glassy arsenic-antimony-selenium (18 at.% As, 27 at.% Sb and 55 at.% Se)
functional: r2SCAN+rVV10
remark: a learned potential made the glass
harmonic heat capacity (500 K): 0.274 J/(g K)
harmonic heat capacity (600 K): 0.275 J/(g K)